Simulation summary

With r2SCAN+rVV10, we obtain for AuEuSb (space group P63/mmc) a formation energy from the elements of -0.99 eV atom⁻¹.
Calculations on AlPSnS (space group P3m1) with LDA yield a formation energy from the elements of -0.41 eV atom⁻¹.
With HSE06, we obtain for Al3NiPdPtZr3 (space group P-62c) (remark: doubtful: it includes the strain energy of another functional's geometry) a formation energy from the elements of -0.95 eV atom⁻¹.
With r2SCAN, we obtain for HfPbSi2O8 (space group P3) a formation energy from the elements of -2.52 eV atom⁻¹.
With r2SCAN+rVV10, we obtain for MnS2 (space group Pmn21) a formation energy from the elements of -0.80 eV atom⁻¹. Experimentally, MnS2 (hauserite, Pa-3) has a formation enthalpy of -223.8 kJ/mol (298.15 K).
Calculations on IrNdBa2O6 (space group Fm-3m) with r2SCAN yield a formation energy from the elements of -2.53 eV atom⁻¹.
With r2SCAN+rVV10, we obtain for AlRb2CsAs2 (space group Ibam) a formation energy from the elements of -0.63 eV atom⁻¹.
Calculations on TiHf2S6 (space group P-31m) with r2SCAN+rVV10 yield a formation energy from the elements of -1.77 eV atom⁻¹.